{"compound": "monoclinic Co3Ni2", "space_group": "C2/m", "method": "r²SCAN", "density ρ [g/cm3]": 9.189, "mean nearest-neighbour (NN) spacing [Å]": 2.441, "a [Å]": 7.713, "lattice constant b [Å]": 3.533, "lattice constant c [Å]": 5.457, "conventional unit cell angle β [deg]": 134.4}
{"compound": "amorphous aluminum lanthanum silicon oxide (Al0.62La0.29Si0.09O1.545)", "method": "r2SCAN+rVV10", "remark": "a learned potential made the glass", "density ρ [g/cm3]": 4.192, "E [GPa]": 101.726, "average cation coordination number": 5.076, "average bond length d_avg [Å]": 2.071, "formation energy per atom (E_form) [eV atom⁻¹]": -3.383}
{"compound": "orthorhombic Rb2CdGeSe4", "space_group": "Fddd", "method": "r²SCAN", "density ρ [g/cm3]": 2.75, "formation energy with respect to competing phases [meV atom⁻¹]": 94, "cohesive energy [eV atom⁻¹]": 2.94}
{"compound": "tetragonal CaYSbTe", "space_group": "P4/mmm", "method": "r2SCAN+rVV10", "density ρ [g/cm3]": 5.14, "formation energy with respect to competing phases [meV atom⁻¹]": 55, "cohesive energy [eV atom⁻¹]": 4.58, "N(E_F) [per eV per atom]": 0.01}